Crystal & Space group & System & Functional & Remark & Result \\
\hline
LuVO$_{3}$ perovskite & - & - & r2SCAN+U & - & mean on site force constant (Lu) 227 N/m; mean on site force constant (V) 338 N/m; mean on site force constant (O) 205 N/m \\
Hf2RhCu3Al2 & P3m1 & - & PBEsol & - & calculated band gap 0.0 eV \\
B$_{0.8}$Al$_{0.2}$O$_{1.5}$/GaN & - & - & dielectric-dependent PBE0 & a learned potential made the glass & calculated insulator gap 9.316 eV \\
CuSiO$_{3}$ & Pmma & -1% biaxial strain in the (001) plane & rVV10 & not the ground state & lowest optical phonon at the zone centre (negative if imaginary) 49.95 cm⁻¹ \\
CsLiThF$_{6}$ (cesium lithium thorium fluoride) & P312 & - & HSE06 & - & calculated least direct gap 8.40 eV; calculated band gap with spin-orbit coupling 7.94 eV; calculated least direct gap with spin-orbit coupling 8.22 eV \\
layered Li$_{2}$Ti$_{3}$O$_{7}$ & - & conduction electrons & r2SCAN+SOC & - & highest power factor over relaxation time (300 K) 9.7 ×10¹⁰ W/(m K² s); highest power factor over relaxation time (600 K) 17 ×10¹⁰ W/(m K² s); highest power factor over relaxation time (900 K) 20 ×10¹⁰ W/(m K² s) \\
Sm3Au3Bi4 & I-43d & interstitial Au & HSE06 & 4f levels left out & transition level above valence band (+1/0) 0.77 eV; transition level below conduction band (+1/0) 0.00 eV \\
Cr2Pt8P & P4/mmm & - & r²SCAN & - & interband ε2 (0.5 eV) 81; interband ε2 (0.75 eV) 56; interband ε2 (1 eV) 41; interband ε2 (1.25 eV) 30; interband ε2 (1.5 eV) 32; interband ε2 (2 eV) 29 \\
SrTi$_{2}$O$_{5}$ (strontium titanium oxide) & C2 & at 300 K & r²SCAN & - & lattice thermal conductivity 1.9 W/(m K); isotopically pure lattice thermal conductivity 1.9 W/(m K); lattice thermal conductivity in 100 nm grains 1.8 W/(m K); lattice thermal diffusivity 0.74 mm²/s; isochoric heat capacity 2.59 MJ/(m³ K); heat capacity weighted anharmonic linewidth percent of frequency 5.8 \\
BaY$_{6}$Si$_{3}$B$_{6}$O$_{24}$F$_{2}$ & P3m1 & - & r²SCAN & - & strongest infrared line 1119 cm-1; strongest infrared line's intensity 6579 km/mol; total infrared intensity 34721 km/mol; highest polar longitudinal frequency 1240 cm-1 \\
NbMoIr$_{6}$ intermetallic & P$\bar{6}$m2 & - & revTPSS & doubtful: the average over energy may be far from the value at the Fermi level itself, and can even change the other way & density of states within about 0.2 eV of the Fermi level 0.488 states/eV per atom \\
CaCl2-type CaBr$_{2}$ & - & free holes & r2SCAN+SOC & - & Seebeck coefficient at 900 K (doping 1e+18 per cm³) 776 μV/K; Seebeck coefficient at 900 K (doping 1e+19 per cm³) 578 μV/K; Seebeck coefficient at 900 K (doping 1e+20 per cm³) 384 μV/K; Seebeck coefficient at 900 K (doping 1e+21 per cm³) 213 μV/K \\